Computed values

Calculations on LaMgCu2 [R-3m, rhombohedral] with r2SCAN meta-GGA yield a volume of 20.9 Å3/atom.